GaSiTe in R-3m by r2SCAN with spin–orbit coupling (remark: The undoped crystal's own electrons and holes change the coefficient by 10 μV/K or more up to 10¹⁸ per cm³ at 900 K, and the second set's often at heavier doping and lower temperature too. Those values hang on the gap, and on giving electrons and holes the same relaxation time. r2SCAN usually makes a gap too narrow. HSE06 gives these bands a gap of 1.08 eV) -> ratio of a-axis electrical conductivity to relaxation time at 600 K without doping 0.0036 ×10¹⁸ per Ω m s, ratio of a-axis electrical conductivity to relaxation time at 900 K without doping 0.076 ×10¹⁸ per Ω m s, undoped electrical conductivity over relaxation time along the c axis at 600 K 0.0070 ×10¹⁸ per Ω m s, undoped electrical conductivity over relaxation time along the c axis at 900 K 0.13 ×10¹⁸ per Ω m s
W3Se4S2 in P-6m2 by r2SCAN+rVV10 shifted to the HSE06 gap -> theoretical onset energy in excess of the band gap Eg 0.83 eV, photon energy hν at the 10 per micron onset of direct absorption 2.21 eV, direct-transition absorption coefficient α(589 nm) 4.1 per μm, theoretical maximum power conversion efficiency of a 0.5 μm thick solar cell from direct absorption 12.7 %
Pb2MgSnS5 in Cmc21, recoil-free γ-ray resonance absorption by tin-119 by r2SCAN+rVV10 -> Sn Mössbauer shift δ (w.r.t. CaSnO3 or SnO2) 1.37 mm/s, QS(Sn) 0.85 mm/s, main component Vzz of the EFG tensor at Sn -10.1 ×10²¹ V/m², asymmetry parameter of the electric field gradient at Sn 0.25
TlTi5Se8 in C2/m by HSE06 -> maximum absolute local magnetic moment on Ti (atomic-sphere integration) 0.83 μ_B
HfTi2Sn(110) slab in Cmcm by r2SCAN -> E_surf 1.50 J m-2
interfacial Sc occupying the Ni site in the NiSi0.5Ge0.5(010)/Si0.5Ge0.5(001) junction, 1.62 × 10¹⁴ atoms per square centimeter by r2SCAN (remark: another sort of site lies lower; a lone dopant may differ; an idealized interface; this method failed its lab check) -> electron SBH 0.41 eV, Schottky barrier height for holes 0.19 eV
MgRuTeO6 in P42nm by r2SCAN -> effective mass of conduction electrons within the a–b plane 4.7 m₀
SnCl2 in P21/m by PBEsol -> average electronic part of the relative permittivity 4.674, polarization-averaged long-wavelength refractive index 2.162
Na2NpN3 in C2/m by r2SCAN shifted to the HSE06 gap -> refractive index at 589 nm nearly normal to the ab plane 2.46, n (λ = 589 nm, E at 9° to a) 3.42, real part of the refractive index for E ∥ b at 589 nm 3.68
MnFe2Ir in P4/mmm by r2SCAN -> heat of formation -0.19 eV/atom
Sr5LaV2O7N3(101) slab in P-1 by r2SCAN -> adsorption energy of the undissociated H2 molecule with the r²SCAN meta-GGA -0.14 eV
NdZnSbO in P4/nmm, CB electrons by HSE06 -> (PF/τ)_max (300 K) 6.5 ×10¹⁰ W/(m K² s), (PF/τ)_max (600 K) 26 ×10¹⁰ W/(m K² s), (PF/τ)_max (900 K) 56 ×10¹⁰ W/(m K² s)
Mn3WO6 in R-3 by GW (G₀W₀@r2SCAN) -> theoretical energy gap 2.50 eV
Mg(OH)Cl in P63mc by r2SCAN+rVV10 -> exfoliation energy (E_exf) 59.8 meV/Å², energy of exfoliation 146 meV/atom, exfoliation energy of the unrelaxed monolayer 87.6 meV/Å², vacuum level shift ΔE_vac across the layer 4.86 eV, monolayer thickness excluding van der Waals radii 3.40 Å
RbHg3F7 in C2/m by HSE06 -> theoretical energy gap 2.96 eV
monoclinic HfO2 in P21/c, C on O's site next to Mg on Hf's site by r2SCAN (remark: the host may rearrange around C_O–Mg_Hf(+4); C_O–Mg_Hf(+4) may not be converged; the host may rearrange around C_O(+6); C_O(+6) may not be converged) -> complex binding energy (positive means attraction) for (C_{O}–Mg_{Hf}) (q = +4) formed from C_{O} (q = +6) + Mg_{Hf} (q = -2) 3.96 eV
double perovskite Ba2MgWO6, F_{O} defect by r2SCAN with HSE06 band edges (remark: further charges may be stable) -> ε(1+/0) − Ev 3.38 eV, Ec − ε(1+/0) 0.94 eV
La5GaSe8 in I-4 by r2SCAN with spin–orbit coupling -> S (undoped, τ ∝ 1/DOS, 900 K) -145 μV K⁻¹
diamond (C), V_{C}-Mg_{C} by HSE06 -> total magnetic moment in charge state 0 0 μ_B, total magnetic moment in charge state -2 2 μ_B
Ti2Cu2Be15 in R-3m by r2SCAN -> heat of formation -0.20 eV/atom
GaAs in P42/mnm by r2SCAN with spin–orbit coupling (remark: The undoped crystal's own electrons and holes change the coefficient by 10 μV/K or more up to 10¹⁸ per cm³ at 900 K, and the second set's often at heavier doping and lower temperature too. Those values hang on the gap, and on giving electrons and holes the same relaxation time. r2SCAN usually makes a gap too narrow. HSE06 gives these bands a gap of 1.24 eV) -> ratio of a-axis electrical conductivity to relaxation time at 600 K without doping 0.00066 ×10¹⁸ per Ω m s, ratio of a-axis electrical conductivity to relaxation time at 900 K without doping 0.025 ×10¹⁸ per Ω m s, undoped electrical conductivity over relaxation time along the c axis at 600 K 0.00040 ×10¹⁸ per Ω m s, undoped electrical conductivity over relaxation time along the c axis at 900 K 0.016 ×10¹⁸ per Ω m s
interface of Al0.5625In0.4375As with Al0.0625In0.9375P on a (001) InP substrate by HSE06 with spin–orbit coupling -> Ec(second layer) - Ec(first layer) -0.228 eV, Ev(first layer) - Ev(second layer) 0.183 eV, theoretical energy gap of the first layer 1.53 eV, theoretical energy gap of the second layer 1.48 eV
Ag3TaI2F6 in C2/m by r2SCAN -> shortest Ta–F bond length 1.91 Å, shortest Ag–I bond length 2.70 Å
TaSbO5 in C2/c by r2SCAN -> vibrational Helmholtz energy A_vib at 50 K 74 meV/atom, vibrational Helmholtz energy A_vib at 100 K 73 meV/atom, vibrational Helmholtz energy A_vib at 200 K 64 meV/atom, vibrational Helmholtz energy A_vib at 298 K 49 meV/atom, vibrational Helmholtz energy A_vib at 600 K -33 meV/atom, vibrational Helmholtz energy A_vib at 1000 K -195 meV/atom
Sc2TiGa9 in P4/mmm, neutral Sc interstitial, 24-atom cell by LDA -> average DOS within approximately ±0.4 eV of the Fermi level 0.421 states/eV per atom
V6CrFe in Cmmm, at 5 GPa by r2SCAN -> average DOS within approximately ±0.2 eV of the Fermi level 1.101 states/eV per atom
Ca2Mg2Cu3 in C2/m by r2SCAN -> colour parameter L* 88, CIELAB a* -1, b* 12, CIELAB chroma C* 12
Ti2GeSi in P21/m, dilute W solute by r2SCAN -> dilute heat of solution of W 0.46 eV, W dissolution enthalpy under solute-saturated conditions 0.87 eV, misfit volume of W -2.5 Å3
ZnIn2Te3Se in P1, Se vacancy by HSE06 -> ε(2+/0) − Ev 0.31 eV, Ec − ε(2+/0) 1.33 eV, ε(0/2-) − Ev 1.56 eV, Ec − ε(0/2-) 0.08 eV
Sr2Pt3Zn4 in Cmce by r2SCAN -> Pt 5d electron count per atom (filled states) 9.4, EF-referenced center of mass of the occupied Pt 5d partial DOS -3.17 eV, Zn 3d electron count per atom (filled states) 10, EF-referenced center of mass of the occupied Zn 3d partial DOS -7.38 eV
BaSiH6 in R-3m by r2SCAN -> average volume per atom 11.2 A^3/atom
V2Pd in Fmmm by PET-OMat-S (machine-learned potential) -> lowest optical-branch frequency at the BZ center (negative for an imaginary mode) 57.39 1/cm